{"compound": "AlInTl₂Te₄", "space_group": "P4/nbm", "system": "temperature: 600, bands: hse06, carriers: electrons, doping: 19", "method": "AMSET without the carriers' screening of phonons (r²SCAN's bands fitted to HSE06's, with spin-orbit coupling)", "Seebeck coefficient calculated with AMSET at 600 K and an electron concentration of 10¹⁹ cm⁻³ [μV K⁻¹]": -395, "maximum n-type power factor at 600 K (AMSET) [μW/(cm K²)]": 12.0, "(S²σ)_max along the best-performing axis (n-type, T = 600 K, AMSET) [μW/(cm K²)]": 16.7, "ratio of the maximum n-type power factor along the best axis to the worst-axis power factor at the same carrier concentration (AMSET, 600 K)": 1.7, "maximum figure of merit zT under electron doping at 600 K using an assumed lattice thermal conductivity": 0.47}